Simulation summary

Calculations on SrHfF6 (Fm-3m) (started as R-3) with hybrid DFT (HSE06) yield a calculated smallest direct gap of 9.282 eV and an energy relative to the Fm-3m structure of 0.00 meV/atom.
Calculations on a 2D slab of monoclinic Ga4 S2 Se1 Te1 (Pm) (1 layer) with HSE06+D3 yield a calculated smallest direct gap of 2.329 eV.
Calculations on the (11-20) surface plane of NaGeBiTe$_3$ (P3m1) (10.8 Å slab) with HISS yield a calculated smallest direct gap of 1.285 eV.
Calculations on Sr$_2$TaNO$_3$ (Immm) (pressurized to 2 GPa) with M11 yield a calculated smallest direct gap of 7.056 eV.
Calculations on CsRb$_2$InBr$_3$Cl (Pm) with sX-LDA yield a calculated smallest direct gap of 3.725 eV.
Calculations on Li$_2$SiSO$_6$ (R3) with mBEEF yield a calculated smallest direct gap of 6.084 eV.
Calculations on Sr2AuO2I (R-3m) with r2SCAN50 yield a calculated smallest direct gap of 6.649 eV.
With hybrid DFT (HSE06), we obtain for the (100) surface plane of RaI$_4$ (P-1) (17.4 Å slab) a calculated smallest direct gap of 2.514 eV.
Calculations on CuInGa$_4$Te$_8$ (P-42m) with DFT (LDA) yield a calculated smallest direct gap of 0.185 eV.
Calculations on KAuP2 (Cm) with DFT (r2SCAN) yield a calculated smallest direct gap of 1.210 eV.
With hybrid DFT (HSE06), we obtain for SiN$_2$ (Pa-3) (-1% uniaxial deformation along [111]) a calculated smallest direct gap of 7.346 eV.
Calculations on Ag2CdSiSe4 (Pmn21) with DFT (r2SCAN) yield a calculated smallest direct gap of 0.864 eV.
With PBE0@PBE, we obtain for cubic double perovskite strontium zinc tungstate a calculated smallest direct gap of 5.626 eV.
With HSE06+D3, we obtain for C$_{10}$H$_6$Al$_2$F$_4$N$_4$ (C2/m) a calculated smallest direct gap of 4.913 eV.
Calculations on HfSn$_2$PtS$_8$ (C2/m) ((100) biaxial strain, ε = -3%) with DD-r2SCANH+SOC yield a calculated smallest direct gap of 1.728 eV.
With DFT (PBEsol), we obtain for GaRhF$_6$ (R-3) (keeping the InRhF$_6$ lattice) a calculated smallest direct gap of 1.116 eV.